Formula, Space group, Case, Functional, Result
CuPtSc2, "P4/mmm, no. 123", -, DFT-r2SCAN, "electrons per atom (filled shells, Sc 3d) 1.9; band centre from the Fermi level (filled shells, Sc 3d) -2.44 eV; electrons per atom (filled shells, Pt 5d) 9.0; band centre from the Fermi level (filled shells, Pt 5d) -3.92 eV; electrons per atom (filled shells, Cu 3d) 9.7; band centre from the Fermi level (filled shells, Cu 3d) -3.23 eV"
Ga4RhHf, "Cmcm, no. 63", -, DFT-r2SCAN, states at Fermi level with spin-orbit coupling 0.28 per eV per atom
Nb2Os, P-3m1, -, DFT (LDA), computed band gap 0.00 eV
NpYBa2O6, "C2/m, no. 12", -, DFT-r2SCAN, energy above hull 0.0 meV/atom; cohesive energy 6.42 eV/atom; density 7.07 g/cm³; formation energy with spin-orbit coupling -3.480 eV/atom
BiSnTi, "Fddd, no. 70", -, DFT-r2SCAN, interband ε2 (0.5 eV) 71; interband ε2 (0.75 eV) 47; interband ε2 (1 eV) 38; interband ε2 (1.25 eV) 38; interband ε2 (1.5 eV) 32; interband ε2 (2 eV) 26
Zn5Pd, "Cmmm, no. 65", -, DFT-r2SCAN, width of hyperbolic range 0.00 eV; mean interband ε2 from 800 to 2500 nm 19
InAgPtRh, "F-43m, no. 216", -, DFT-r2SCAN, states at the Fermi level per eV per atom of its element (Rh 4d) 0.35; states at the Fermi level per eV per atom of its element (Pt 5d) 0.11; states at the Fermi level per eV per atom of its element (Ag 4d) 0.062; states at the Fermi level per eV per atom of its element (In 5s) 0.029; states at the Fermi level per eV per atom of its element (In 5p) 0.14
Zn9Au2Ca3, "Immm, no. 71", -, DFT-r2SCAN, resistivity times mean free path along worst axis 20.0 ×10⁻¹⁶ Ω m²
CdAcPO, "P4/nmm, no. 129", -, DFT-r2SCAN, energy above hull 0.0 meV/atom; cohesive energy 4.70 eV/atom; density 7.54 g/cm³; formation energy with spin-orbit coupling -1.987 eV/atom
Nb3Se2, "I4/mmm, no. 139", -, optB86b-vdW, net moment 0.00 μB/atom
Pb2SrGeTe4, "P2/m, no. 10", -, DFT-HSE06, computed band gap 1.02 eV
AgRb2CsF4, "Cmcm, no. 63", -, DFT-r2SCAN, distance to the next valence band 0.00 eV
CrW7, "R-3m, no. 166", -, DFT-r2SCAN, plasma frequency 6.24 eV; rms Fermi velocity 7.32 ×10⁵ m/s; resistivity times mean free path 10.3 ×10⁻¹⁶ Ω m²; lowest plasma frequency 6.22 eV; highest plasma frequency 6.28 eV; resistivity times mean free path along best axis 10.1 ×10⁻¹⁶ Ω m²
IrFe2W, "P4/mmm, no. 123", -, DFT-r2SCAN, nearest neighbours (Fe–Ir) 2.62 Å; nearest neighbours (W–Fe) 2.62 Å
Ag3Br2Cl4, "C2/m, no. 12", -, r2SCAN+rVV10, net moment 0.00 μB/atom
Ga2AlAs2Bi, P3m1, on the lattice of Ga2AlAs2Sb, DFT-r2SCAN, mean distance to the nearest neighbour 2.493 Å; mean distance from the Bi site to its 4 nearest neighbours 2.636 Å
GaInZn2Rh4, "P4/mmm, no. 123", -, DFT-r2SCAN, interband ε2 (0.5 eV) 16; interband ε2 (0.75 eV) 14; interband ε2 (1 eV) 15; interband ε2 (1.25 eV) 16; interband ε2 (1.5 eV) 18; interband ε2 (2 eV) 18
HfRhCuZn, I-4m2, -, DFT-r2SCAN, mean Bader basin volume (Hf) 13.0 Å³; mean Bader basin volume (Rh) 19.3 Å³; mean Bader basin volume (Cu) 13.8 Å³; mean Bader basin volume (Zn) 13.2 Å³
α-quartz GeO2, "P3121, no. 152", -, DFT-r2SCAN, largest longitudinal e 0.25 C/m²; largest longitudinal d 6.5 pC/N; largest shear d 13.5 pC/N; size of hydrostatic d 0.0 pC/N; largest longitudinal g 116 mV m/N; largest thickness coupling k2 1.9 %
NdCsP4O12, "P21/c, no. 14", -, DFT-r2SCAN, hole mass (at 4° from a) 14 m_e
BiTeO4, Cc, holes, r2SCAN + SOC, highest power factor over relaxation time (300 K) 15 ×10¹⁰ W/(m K² s); highest power factor over relaxation time (600 K) 19 ×10¹⁰ W/(m K² s); highest power factor over relaxation time (900 K) 20 ×10¹⁰ W/(m K² s)
Sb2AsS2, "C2/m, no. 12", -, r2SCAN+rVV10 shifted to the HSE06 gap, computed onset above band gap 0.26 eV; onset of direct absorption at 10 per μm 1.82 eV; direct absorption at 589 nm 17 per μm; efficiency of an ideal solar cell 0.5 μm thick by direct absorption 16.6 %
Ge3Te2Cl6, "P-1, no. 2", -, r2SCAN+rVV10, volume 31.6 Å³/atom
Co2AuSn4, R-3m, at 2.5 GPa, PBEsol+DMFT, largest lasting moment of a d shell in the paramagnet 0.120 μB; largest instantaneous moment of a d shell 1.336 μB; mass enhancement of the quasiparticles 1.258